DFT results

crystal, space group, theory, result
NbRbSe₃, "Cmc2₁, No. 36", r2SCAN+rVV10, interband absorption onset energy 0.62 eV; solar absorptance at zero transmittance 67 %; visible light transmission (VLT) through a 10 nm film 46 %; bandwidth of hyperbolic dispersion 0.00 eV; average interband ε₂ between 800 and 2500 nm 4.3
Na6CdGe2, C2/m, r²SCAN, interband absorption onset energy 0.44 eV; plasmonic quality factor −ε1/ε2 at 633 nm 0.02; solar absorptance at zero transmittance 52 %; visible light transmission (VLT) through a 10 nm film 31 %; bandwidth of hyperbolic dispersion 0.00 eV; average interband ε₂ between 800 and 2500 nm 13
RhLaSrO₄, "I4mm, No. 107", r²SCAN, interband absorption onset energy 1.53 eV; solar absorptance at zero transmittance 79 %; visible light transmission (VLT) through a 10 nm film 69 %; bandwidth of hyperbolic dispersion 0.00 eV; average interband ε₂ between 800 and 2500 nm 0.21